crystal & space group & functional & remark & result \\
\hline
NbRh$_{3}$ & Pm-3m, cubic & DFT-PBE & - & unit cell volume (Z = 1) 59.15 Å³ \\
CaPtZn$_{2}$ & P4/mmm, tetragonal & MACE-MPA-0 (machine-learned potential) & - & unit cell volume 73.35 Å³; number of formula units Z 1 \\
SrSbO$_{2}$Cl & P2$_{1}$/m, monoclinic & MACE-MPA-0 (machine-learned potential) & - & unit cell volume 217.5 Å³; number of formula units Z 2; volume per atom 21.75 Å³ \\
InGa5N6 & P3m1 & DFT (LDA) & - & unit cell volume (Z = 1) 140.0 Å³ \\
LaNi$_{4}$Ga$_{6}$ & P-6m2, hexagonal & DFT-r2SCAN & - & unit cell volume 165.0 Å³; number of formula units Z 1; volume per atom 15.00 Å³ \\
ThSi2-type BaGe$_{2}$ & I4$_{1}$/amd, tetragonal & rev-vdW-DF2 & - & unit cell volume (12 atoms) 335.6 Å³ \\
Cs2BaCdAs2 & Pccm & DFT-PBEsol & - & unit cell volume 436.9 Å³; number of formula units Z 2; volume per atom 36.41 Å³ \\
TcPt3O6 & Cmmm & rev-vdW-DF2 & - & unit cell volume (Z = 2) 230.7 Å³ \\
MgInMnCl$_{6}$ & P312, trigonal & DFT-r2SCAN & - & unit cell volume 214.8 Å³; number of atoms in the cell 9; volume per atom 23.87 Å³ \\
Zr4CuGe & I422 & DFT-r2SCAN & - & unit cell volume (12 atoms) 235.7 Å³ \\
Cd$_{2}$ZnSTe$_{2}$ & Imm2, orthorhombic & PBE+D3 & - & unit cell volume (Z = 2) 352.6 Å³; volume per atom 29.39 Å³ \\
NaLiSrGeS$_{4}$ & I-4, tetragonal & DFT-PBEsol & - & unit cell volume (16 atoms) 346.8 Å³; volume per atom 21.68 Å³ \\
LaUN2 & R-3m & DFT-PBE & - & unit cell volume (hexagonal axes) 192.8 Å³; number of formula units Z 3 \\
Ni$_{5}$CuIn$_{2}$ & R-3m, rhombohedral & PET-OMat-S (machine-learned potential) & - & unit cell volume (hexagonal axes, 24 atoms) 316.2 Å³ \\
TaW$_{2}$Mo$_{3}$ & P4/mmm, tetragonal & DFT-r2SCAN & - & unit cell volume 96.31 Å³; number of atoms in the cell 6; volume per atom 16.05 Å³ \\
La$_{2}$CuOsSi$_{6}$ & Amm2, orthorhombic & DFT-HSE06 & - & unit cell volume (Z = 2) 358.2 Å³ \\
CaPbSeO6 & P312 & DFT-PBEsol & - & unit cell volume 118.6 Å³; number of atoms in the cell 9; volume per atom 13.18 Å³ \\
Cd$_{2}$SnGeAs$_{4}$ & Fmm2, orthorhombic & DFT-r2SCAN & - & unit cell volume 859.2 Å³; number of atoms in the cell 32; volume per atom 26.85 Å³ \\
MoAlSi & Fdd2, orthorhombic & HSE12s+SOC & - & unit cell volume (Z = 8) 335.5 Å³ \\
SnGeSi$_{3}$ & R3m, rhombohedral & MACE-MPA-0 (machine-learned potential) & - & unit cell volume (hexagonal axes) 712.9 Å³; number of formula units Z 6 \\
BaSrPdPt & Amm2 & DFT-r2SCAN & - & unit cell volume 226.5 Å³; number of atoms in the cell 8 \\
YSc$_{4}$N$_{5}$ & I4/mmm, tetragonal & DFT-PBEsol & - & unit cell volume (20 atoms) 237.5 Å³ \\
HfZrNi6 & P-6m2 & MACE-MPA-0 (machine-learned potential) & - & unit cell volume (8 atoms) 104.7 Å³ \\
MnFe2Ni & P4/mmm & DFT-PBEsol & doubtful & unit cell volume 41.99 Å³; number of atoms in the cell 4 \\
Cu$_{2}$MgGeSe$_{4}$ & I-4, tetragonal & r2SCAN+rVV10 & - & unit cell volume (16 atoms) 357.4 Å³ \\
BaVC & P4mm & DFT-r2SCAN & - & unit cell volume 965.2 Å³; number of formula units Z 12 \\
LiCo$_{5}$O$_{8}$ & F-43m, cubic & r2SCAN+U & - & unit cell volume (56 atoms) 513.0 Å³ \\
Zr5OsC3 & P4/nmm & DFT-r2SCAN & - & unit cell volume 277.4 Å³; number of formula units Z 2 \\
C6H8Cl2N2Pd & P2/c & rVV10 & - & unit cell volume 428.9 Å³; number of formula units Z 2 \\
Rb$_{2}$Pt$_{3}$Se$_{4}$ & Fmmm, orthorhombic & DFT-HSE06 & - & unit cell volume (Z = 4) 1028 Å³; volume per atom 28.55 Å³ \\
Ti$_{18}$O$_{17}$N$_{13}$ & Amm2, orthorhombic & DFT-r2SCAN & - & unit cell volume 1096 Å³; number of formula units Z 2 \\
PbPuRuO$_{6}$ & P-31c, trigonal & DFT-r2SCAN & - & unit cell volume 270.0 Å³; number of formula units Z 2; volume per atom 15.00 Å³ \\